crystal & space group & method & volume [Å³/atom] \\
\hline
intermetallic Sc11Pd4Ag9 & Cmmm, #65 & DFT (r2SCAN) & 19 \\
InSbSeTe2 & C2/m & DFT-LDA & 29 \\